Calculated properties

1. PbBi6S4 (#166): r2SCAN volume of the unit cell (hexagonal axes) 1002 Å³, number of atoms in the cell 33
2. TaTi3Ge2 (I4mm): PBEsol volume of the unit cell (12 atoms) 189.4 Å³
3. Pb2GeSiO8 (#47): PBE volume of the unit cell (12 atoms) 140.0 Å³
4. pyrochlore AgSbO3: r2SCAN volume of the unit cell (Z = 16) 1088 Å³, volume per atom 13.60 Å³
5. CaNi3Rh2 (#191): r2SCAN volume of the unit cell 89.28 Å³, number of atoms in the cell 6
6. HfZr2VN4 (Cm): r2SCAN volume of the unit cell (16 atoms) 181.3 Å³, volume per atom 11.33 Å³
7. Ga2Al2TeSe5 (Cm): rVV10 volume of the unit cell 499.3 Å³, number of formula units Z 2
8. BaH2TeO2F4 (#31): r2SCAN volume of the unit cell 273.0 Å³, number of atoms in the cell 20, volume per atom 13.65 Å³
9. Be15Zr6Fe8 (#225): PBE volume of the unit cell 1353 Å³, number of formula units Z 4, volume per atom 11.66 Å³
10. Sc2GaAlO6 (#187): SevenNet-l3i5 (machine-learned potential) volume of the unit cell 109.7 Å³, number of formula units Z 1
11. lonsdaleite-type Sn: PET-OMAD-S (machine-learned potential) volume of the unit cell 139.1 Å³, number of atoms in the cell 4
12. Li2AuIn (F-43m): r2SCAN+rVV10 volume of the unit cell 268.2 Å³, number of formula units Z 4